Calculated properties

DFT (r2SCAN) gives D022 VNi3 an average Bader volume of V of 9.1 Å^3 and an average Bader volume of Ni of 11.4 Å^3.
DFT (r2SCAN) predicts that tetragonal Ca2Zn5Si3 in No. 99 has an average Bader volume of Ca of 13.8 Å^3, an average Bader volume of Zn of 16.8 Å^3 and an average Bader volume of Si of 22.3 Å^3.